CePt (space group Cmcm, no. 63), +2.4% strain applied along the [100] axis; PBEsol; maximum first-shell Pt–neighbour separation r_max 3.180 Å; mean transverse strain ε_trans -0.883 %
Na2Zn3Cl8 (space group R-3m, no. 166); r²SCAN shifted to the HSE06 gap; refractive index n (λ → ∞) 1.75; electronic dielectric constant 3.06; index of refraction at 589 nm 1.78; optical anisotropy Δn in the long-wavelength limit 0.019; birefringence Δn at 589 nm 0.021; V-number 43